Simulation summary

PtPd2Al [Fmmm] / DFT-r2SCAN / unit cell volume (32 atoms) 469.3 Å³
TaTi3C4 [Pm-3m] / PET-OMAD-S (machine-learned potential) / cell volume (8 atoms) 81.29 Å³
RbAg3S2 [C2/m] / DFT-PBEsol / cell volume 530.5 Å³ / number of formula units Z 4
Gd3YCu2O8 [Amm2] / MACE-MPA-0 (machine-learned potential) / volume of the conventional unit cell 362.6 Å³ / number of atoms in the cell 28
RuCuAl [P4/nmm] / DFT-r2SCAN / unit cell volume 76.78 Å³ / number of atoms in the cell 6 / volume per atom 12.80 Å³
NaLaHf2O6 [P4/mmm] / DFT-PBEsol / unit cell volume 136.1 Å³ / number of atoms in the cell 10 / volume per atom 13.61 Å³
Na2WO4 [Fd-3m] / WC / volume of the unit cell (Z = 8) 767.5 Å³
HfTi2Pt [Ama2] / DFT-r2SCAN / conventional cell volume 273.4 Å³ / number of atoms in the cell 16
HgTl2Te [P4/mmm] / r2SCAN+rVV10 / cell volume V (Z = 1) 120.6 Å³
USbS [I4/mmm] / DFT-PBE / conventional cell volume 280.7 Å³ / number of formula units Z 4 / volume per atom 23.39 Å³
NaMgCd3P3 [P2_1/m] / DFT-PBEsol / volume of the conventional unit cell 350.2 Å³ / number of atoms in the cell 16 / volume per atom 21.89 Å³
Y4As2PS [P2/m] / DFT-r2SCAN / cell volume V (8 atoms) 186.8 Å³
TaMnIrRh [Pmmm] / DFT-PBEsol / volume of the unit cell (4 atoms) 56.01 Å³
Co4NiGe [P-6m2] / PET-OMat-S (machine-learned potential) / unit cell volume 68.47 Å³ / number of formula units Z 1
cubic ZrC / vdW-DF2 / unit cell volume 110.0 Å³ / number of formula units Z 4
B2AsSb [P-4m2] / LAK / unit-cell volume 65.59 Å³ / number of atoms in the cell 4
Hf4InC2Se [P-6m2] / DFT-r2SCAN / volume of the conventional unit cell 133.8 Å³ / number of formula units Z 1
CaMgPH [P4/nmm] / DFT-HSE06 / unit cell volume (8 atoms) 139.8 Å³
Ta2SnTe6 [C2/m] / r2SCAN+rVV10 / unit-cell volume 528.5 Å³ / number of formula units Z 2 / volume per atom 29.36 Å³
RuPt3 [Pm-3m] / r2SCAN+rVV10 / conventional cell volume (4 atoms) 58.68 Å³ / volume per atom 14.67 Å³
SrPtGe2Si [I4mm] / SevenNet-0 (machine-learned potential) / unit-cell volume (Z = 2) 203.4 Å³
Be3Zn2CdSe3Te3 [Cm] / DFT-r2SCAN / unit cell volume 572.6 Å³ / number of atoms in the cell 24 / volume per atom 23.86 Å³
ordered Mg0.25Cd0.75O [Pm-3m] / DFT-PBE / unit cell volume 103.3 Å³ / number of atoms in the cell 8
LiUFe4P4 [Cmmm] / DFT-r2SCAN / cell volume V (20 atoms) 258.1 Å³ / volume per atom 12.91 Å³
alpha-NaOH [Cmcm] / DFT-PBE / unit cell volume 134.8 Å³ / number of formula units Z 4 / volume per atom 11.23 Å³
HgCr2O4 [Fd-3m] / r2SCAN+U+rVV10 / conventional cell volume 651.8 Å³ / number of formula units Z 8
ordered K0.5Na0.5AlSe2 [P4/mcc] / r2SCAN+rVV10 / volume of the unit cell (16 atoms) 384.3 Å³
Ag2Te [P2_12_12_1] / PET-OMAD-S (machine-learned potential) / cell volume V 265.4 Å³ / number of formula units Z 4
CoCu [R-3m] / DFT-PBE / unit cell volume (hexagonal axes) 69.10 Å³ / number of atoms in the cell 6
CsTlCoCl4 [P21/m] / r2SCAN+U+rVV10 / volume of the conventional unit cell (14 atoms) 415.9 Å³ / volume per atom 29.71 Å³
CsRb3TeHI [Imm2] / DFT-HSE06 / unit cell volume (14 atoms) 612.1 Å³
Zr4Nb3C3N5 [Cm] / DFT-r2SCAN / unit-cell volume (30 atoms) 373.5 Å³ / volume per atom 12.45 Å³